Sr21La6O26 in Immm; r²SCAN, for the best-conducting or the mean polarisation; energy of the lowest-lying plasmon mode for the most conducting or the mean polarization 1.67 eV